First-principles data

With DFT-LDA, we obtain for PtAu₂Zn₃ (P4/mmm) a unit cell volume of 86.97 Å³, a number of atoms in the cell of 6 and a volume per atom of 14.49 Å³.